We ran r²SCAN+U on Fe2MoO4 (C2/m) and found that its G is 57.1 GPa, its Young's modulus is 155 GPa, its Poisson ratio is 0.36, its crystallographic density D_x is 5.64 g/cc, its K is 182 GPa and its elastic anisotropy (universal index) is 0.02.

We ran r²SCAN+rVV10 on SnHgSe (#67) and found that its atomic volume is 26.6 Å3/atom.

When Te (Fmmm) is calculated with r²SCAN+D3(BJ), the near-Fermi-level density of states (DOS, window half-width ≈ 0.4 eV) is 0.648 states/eV per atom.

When the point defect Ir_V in V3IrO9 (#15) (4e (0, 0.47, 0.25)) is calculated with r²SCAN with HSE06 band edges (remark: further charges may be stable), the ZPL (h⁺ capture at q = -1) is 1.18 eV, the d_FC (hole capture, initial charge state -1) is 0.52 eV, the ⟨ħω⟩ (h⁺ capture, initial q = -1) is 34 meV, the classical hole capture barrier (q = -1) is 0.21 eV, the emission peak energy for radiative hole capture in charge state -1 is 0.66 eV and the PL FWHM (300 K, hole capture, initial charge -1) is 0.41 eV.

When Ga3Ru4Mo (#139) is calculated with r²SCAN, the unscreened intraband plasma energy is 3.79 eV, the smallest principal Drude plasma energy ħω_p is 3.11 eV, the lowest plasmon energy is 21.89 eV, the solar absorptance of an opaque sample is 45 %, the visible light transmission (VLT) through a 10 nm film is 14 % and the width of the energy range where the principal components of Re ε differ in sign is 0.02 eV.

We ran r²SCAN+SOC on LaK2RbCl6 (#146) and found that its r2SCAN-calculated gap including spin-orbit effects is 5.26 eV.

We ran r²SCAN on Ba5B3O9Cl (#20) and found that its G is 24 GPa and its Young's modulus is 64 GPa.

When the point defect Mg_Tm in Tm3B5O12 (#53) (8i, frac. coords. 0.14 -0.0 0.31, growth conditions minimizing the defect's E_form) is calculated with r²SCAN with HSE06 band edges (remark: further charges may be stable), the defect formation energy of the 0 charge state for E_F at the valence band edge is 1.16 eV and the defect formation energy of the -1 charge state for E_F at the valence band edge is 2.59 eV.